DFT results

Crystal  Space group  Method  Result  expt.
CsK2Cu2Cl7  I4/mmm, no. 139  hybrid DFT (HSE06)  calculated Eg^dir 1.50 eV  -
Ba3SbBO3  P6_3/mmc, no. 194  hybrid DFT (HSE06)  calculated Eg^dir 2.43 eV; calculated energy gap including spin-orbit interaction 2.29 eV; calculated minimum direct band gap with spin-orbit coupling 2.34 eV  -
SrCa2VCl8  P2/m, no. 10  hybrid DFT (HSE06)  calculated Eg^dir 4.38 eV  -
Li2CeCu2S4  C2/m, no. 12  DFT (r2SCAN)  calculated Eg^dir 0.49 eV  -
Cs2OsCl4F2  I4/mmm  hybrid DFT (HSE06)  calculated Eg^dir 2.13 eV  -
CoFeS2  Aem2, no. 39  hybrid DFT (HSE06)  calculated Eg^dir 1.90 eV  -
calcium metaborate  Pbcn, no. 60  hybrid DFT (HSE06)  calculated Eg^dir 7.20 eV; mass density 2.67 g/cm3; decomposition energy ΔEd (compound minus competing phases) 24 meV per atom  density 2.7 g/cm³ (orthorhombic)
CuFe2F8·2H2O  C2/c  r2SCAN+U  calculated Eg^dir 2.27 eV  -